tetragonal Ca2ScNi7P3 (I-4m2) by r2SCAN meta-GGA -> r2SCAN resistivity of a square wire of width 8 nm at 300 K, including any spin-orbit correction 38.8 micro-ohm cm, Drude relaxation time at 300 K (r2SCAN, with any spin-orbit correction) 16.3 fs, Ziman resistivity ρ_e-ph at T = 77 K (r²SCAN plus SOC correction, if any) 5.71 micro-ohm cm, plasma frequency (r2SCAN, with any SOC correction) 2.69 eV, temperature coefficient of the phonon-limited resistivity at 300 K 0.378 % per K, maximum-to-minimum directional resistivity ratio from r2SCAN with any spin-orbit coupling correction 8.07